Simulation summary

PET-OMat-S+D3(BJ) (machine-learned potential) gives Ba1 Li2 Se2 (P3̄m1) a minimum optical phonon frequency ω_min at the Γ point (imaginary modes negative) of 97.55 cm-1, a lattice thermal conductivity (κxx + κyy + κzz)/3 at room temperature of 5.420 W/(m K), a κL (⊥ c, 300 K) of 5.154 W/(m K), a lattice thermal conductivity parallel to c (300 K) of 5.950 W/(m K) and a mean κ_lat of the monoisotopic crystal at room temperature of 5.577 W/(m K).
optB88-vdW predicts that Ag2 Si1 Sr1 Te4 (I222) has a minimum optical phonon frequency ω_min at the Γ point (imaginary modes negative) of 20.45 cm-1.
PET-OMat-S (machine-learned potential) gives Y2PdAg (P4/mmm) (+2% biaxial strain in the (110) plane, other dimensions held) a minimum optical phonon frequency ω_min at the Γ point (imaginary modes negative) of 67.72 cm-1.
DFT-PBEsol gives SrBi2HfO6 (R3) a minimum optical phonon frequency ω_min at the Γ point (imaginary modes negative) of 75.01 cm-1.
DFT (LDA) predicts that Al1 Sc1 Y1 Zn1 (F4̄3m) has a minimum optical phonon frequency ω_min at the Γ point (imaginary modes negative) of 137.5 cm-1.
DFT (r2SCAN) gives As2 Bi3 Ga2 In3 (R3m) a minimum optical phonon frequency ω_min at the Γ point (imaginary modes negative) of 22.31 cm-1.
DFT-PBEsol gives Cs3Au2Br (P4/mmm) a minimum optical phonon frequency ω_min at the Γ point (imaginary modes negative) of 29.30 cm-1.
DFT-PBEsol predicts that ordered Cd₀.₄Zn₀.₆O (R3m) has a minimum optical phonon frequency ω_min at the Γ point (imaginary modes negative) of 28.92 cm-1.
hybrid DFT (HSE06) gives Al4 N1 P1 Sb2 (Amm2) a minimum optical phonon frequency ω_min at the Γ point (imaginary modes negative) of 51.08 cm-1.
DFT-PBEsol predicts that As1 In5 N2 P2 (R3m) (biaxial ε∥ = +2.4%, (0001) plane) has a minimum optical phonon frequency ω_min at the Γ point (imaginary modes negative) of 33.15 cm-1.
PET-OMat-S (machine-learned potential) predicts that Mo1 Nb4 Ti1 (F4̄3m) has a minimum optical phonon frequency ω_min at the Γ point (imaginary modes negative) of 35.83 cm-1.
DFT-PBEsol gives AgCr4NiS8 (F-43m) (on the lattice of AgCr4NiSe8) (remark: doubtful) a minimum optical phonon frequency ω_min at the Γ point (imaginary modes negative) of 80.91 cm-1.
DFT-PBEsol predicts that Lu1 O3 Y1 (Pnma) (biaxial ε∥ = +4.5%, (001) plane) has a minimum optical phonon frequency ω_min at the Γ point (imaginary modes negative) of 69.04 cm-1, a one-third of the trace of the high-frequency dielectric tensor of 4.524 and a n_avg (long-wavelength limit, mean over directions) of 2.127.
DFT (r2SCAN) predicts that Ta4 W3 (I4/mmm) has a minimum optical phonon frequency ω_min at the Γ point (imaginary modes negative) of 50.23 cm-1.
DFT-PBEsol gives Ir1 Sb1 Se1 (Pmn2₁) a minimum optical phonon frequency ω_min at the Γ point (imaginary modes negative) of 91.78 cm-1.
DFT (r2SCAN) gives Ba2SeH2 (I4/mmm) (+1% biaxial strain in the (100) plane) a minimum optical phonon frequency ω_min at the Γ point (imaginary modes negative) of 70.08 cm-1.
N12 gives Ag1 Au1 K2 Te2 (P6̄m2) a minimum optical phonon frequency ω_min at the Γ point (imaginary modes negative) of 40.47 cm-1.
hybrid DFT (HSE06) gives Ba2 Bi1 O6 Sc1 (R3̄) (+2% biaxial (0001) strain at constant perpendicular cell length) a minimum optical phonon frequency ω_min at the Γ point (imaginary modes negative) of 34.76 cm-1.
MACE-MPA-0 (machine-learned potential) predicts that Sb2 Sc3 (R3̄m) has a minimum optical phonon frequency ω_min at the Γ point (imaginary modes negative) of 50.96 cm-1.
DFT (r2SCAN) predicts that ordered Ga₀.₄Al₀.₆N (I4/mmm) (+2.4% shear deformation between [110] and [001]) has a minimum optical phonon frequency ω_min at the Γ point (imaginary modes negative) of 146.4 cm-1, a lattice thermal conductivity (κxx + κyy + κzz)/3 at room temperature of 24.13 W/(m K), a κL (⊥ c, 300 K) of 26.69 W/(m K) and a mean κ_lat of the monoisotopic crystal at room temperature of 24.28 W/(m K).
HISS predicts that Mo6AlGe (Pm-3) has a minimum optical phonon frequency ω_min at the Γ point (imaginary modes negative) of 154.8 cm-1.
DFT (r2SCAN) gives Al1 Mo1 O4 (Cmmm) (constrained to the MoInO₄ lattice) a minimum optical phonon frequency ω_min at the Γ point (imaginary modes negative) of -245.0 cm-1.
PET-OMat-S (machine-learned potential) predicts that L12 Au₃Cu (+2.4% shear deformation between [110] and [001]) has a minimum optical phonon frequency ω_min at the Γ point (imaginary modes negative) of 71.58 cm-1.
optB88-vdW gives In1 S2 Y1 (R3̄m) (constrained to the ScInS₂ lattice) a minimum optical phonon frequency ω_min at the Γ point (imaginary modes negative) of 63.28 cm-1.
SevenNet-0 (machine-learned potential) predicts that ordered Mg₀.₂₅Zn₀.₇₅Se₀.₅Te₀.₅ (P3m1) has a minimum optical phonon frequency ω_min at the Γ point (imaginary modes negative) of 32.51 cm-1.
DFT-PBEsol gives Al4 Sc3 Sn4 Y1 (Cm) a minimum optical phonon frequency ω_min at the Γ point (imaginary modes negative) of 68.08 cm-1.
CHGNet 0.3.0 (machine-learned potential) predicts that LiGaSeS (I212121) (+0.75% biaxial strain in the (001) plane) has a minimum optical phonon frequency ω_min at the Γ point (imaginary modes negative) of 40.95 cm-1.
DFT (r2SCAN) gives Cu3 Sc3 Se8 Si1 (P4̄) (biaxial ε∥ = -3.6%, (001) plane) a minimum optical phonon frequency ω_min at the Γ point (imaginary modes negative) of 29.01 cm-1.
DFT-PBEsol predicts that AgIn3As2Se2 (P-4m2) has a minimum optical phonon frequency ω_min at the Γ point (imaginary modes negative) of 29.94 cm-1.
DFT (r2SCAN) predicts that Se2 Zr1 (Pbca) has a minimum optical phonon frequency ω_min at the Γ point (imaginary modes negative) of 50.04 cm-1.
MACE-MPA-0 (machine-learned potential) predicts that D019 Fe₃Sn (P6₃/mmc) (biaxial ε∥ = -1.2%, (0001) plane) has a minimum optical phonon frequency ω_min at the Γ point (imaginary modes negative) of 72.44 cm-1.
PET-OMat-S (machine-learned potential) predicts that Al1 In2 Zr3 (P4/mmm) has a minimum optical phonon frequency ω_min at the Γ point (imaginary modes negative) of 72.42 cm-1.